DFT results

Tl3BiPu2Te6 in C2/m
functional: r2SCAN+rVV10
valence-band separation E_v1 − E_v2 within the VBM spin channel: 0.03 eV

C5H5CoN5O3 in P-1
functional: r2SCAN+rVV10
valence-band separation E_v1 − E_v2 within the VBM spin channel: 0.16 eV

CaCuO2 in P2_1/m
functional: DFT (r2SCAN)
valence-band separation E_v1 − E_v2 within the VBM spin channel: 0.05 eV

NaOsF6 in Fm-3m
functional: DFT (r2SCAN)
valence-band separation E_v1 − E_v2 within the VBM spin channel: 0.01 eV

V3Si2O5(OH)4 in P31m
functional: r2SCAN+U+rVV10
valence-band separation E_v1 − E_v2 within the VBM spin channel: 0.24 eV

olivine FePO4 in Pnma
functional: r2SCAN+U
valence-band separation E_v1 − E_v2 within the VBM spin channel: 0.03 eV

CeAgP4O12 in P2_1/c
functional: r2SCAN+U
valence-band separation E_v1 − E_v2 within the VBM spin channel: 0.00 eV
absolute energy difference between the majority- and minority-spin VBMs: 1.72 eV

CePaS4 in I4_1/amd
functional: DFT (r2SCAN)
valence-band separation E_v1 − E_v2 within the VBM spin channel: 0.00 eV

Sm2EuBeO5 in P2_1/c
functional: DFT (r2SCAN)
valence-band separation E_v1 − E_v2 within the VBM spin channel: 0.00 eV

CuSiF6 in P-1
functional: DFT (r2SCAN)
valence-band separation E_v1 − E_v2 within the VBM spin channel: 0.87 eV
absolute energy difference between the majority- and minority-spin VBMs: 0.85 eV

HfV4S8 in P63/mmc
functional: DFT (r2SCAN)
valence-band separation E_v1 − E_v2 within the VBM spin channel: 0.00 eV

K2Au2UTe4 in C2/m
functional: r2SCAN+rVV10
valence-band separation E_v1 − E_v2 within the VBM spin channel: 0.06 eV

Rb4La3CeS8 in R-3m
functional: r2SCAN+rVV10
valence-band separation E_v1 − E_v2 within the VBM spin channel: 2.01 eV
absolute energy difference between the majority- and minority-spin VBMs: 2.00 eV

U2O2Cl4F in Cmmm
functional: r2SCAN+U
valence-band separation E_v1 − E_v2 within the VBM spin channel: 0.92 eV

Ba5AlIr2O11 in Pnma
functional: DFT (r2SCAN)
valence-band separation E_v1 − E_v2 within the VBM spin channel: 0.00 eV

FeNbO3F in P21/m
functional: r2SCAN+U
valence-band separation E_v1 − E_v2 within the VBM spin channel: 0.00 eV

Ce2EuSi2S8 in Cc
functional: DFT (r2SCAN)
valence-band separation E_v1 − E_v2 within the VBM spin channel: 0.00 eV
absolute energy difference between the majority- and minority-spin VBMs: 2.19 eV

K2CdMnCl6 in Fm-3m
functional: r2SCAN+U+rVV10
valence-band separation E_v1 − E_v2 within the VBM spin channel: 0.54 eV

Gd3InO6 in R-3
functional: DFT (r2SCAN)
valence-band separation E_v1 − E_v2 within the VBM spin channel: 0.00 eV

Rb2EuP2O7 in C2/c
functional: DFT (r2SCAN)
valence-band separation E_v1 − E_v2 within the VBM spin channel: 0.00 eV

Cs2MoBr4Cl2 in C2/m
functional: r2SCAN+U+rVV10
valence-band separation E_v1 − E_v2 within the VBM spin channel: 0.10 eV

C10H10MnN4O10 in P21/c
functional: r2SCAN+rVV10
valence-band separation E_v1 − E_v2 within the VBM spin channel: 0.00 eV
absolute energy difference between the majority- and minority-spin VBMs: 1.96 eV

Cs4CePm3S8 in R-3m
functional: r2SCAN+rVV10
valence-band separation E_v1 − E_v2 within the VBM spin channel: 1.96 eV
absolute energy difference between the majority- and minority-spin VBMs: 1.94 eV

Cu3Ni(OH)6Cl2 in R-3m
functional: r2SCAN+U
valence-band separation E_v1 − E_v2 within the VBM spin channel: 0.01 eV

YCrTiO5 in Pbam
functional: r2SCAN+U
valence-band separation E_v1 − E_v2 within the VBM spin channel: 0.00 eV

TaC10N2H10Cl4 in C2/m
functional: r2SCAN+rVV10
valence-band separation E_v1 − E_v2 within the VBM spin channel: 2.08 eV

Sr3Fe3N5 in P-1
functional: DFT (r2SCAN)
valence-band separation E_v1 − E_v2 within the VBM spin channel: 0.18 eV

Ba2YNpO6 in C2/m
functional: DFT (r2SCAN)
valence-band separation E_v1 − E_v2 within the VBM spin channel: 0.55 eV

TlCe(CO3)2 in C2/c
functional: r2SCAN+U
valence-band separation E_v1 − E_v2 within the VBM spin channel: 0.00 eV
absolute energy difference between the majority- and minority-spin VBMs: 2.06 eV

Cs2KUTe4 in P2/m
functional: r2SCAN+rVV10
valence-band separation E_v1 − E_v2 within the VBM spin channel: 0.23 eV

SrCrOsO6 in P312
functional: DFT (r2SCAN)
valence-band separation E_v1 − E_v2 within the VBM spin channel: 0.11 eV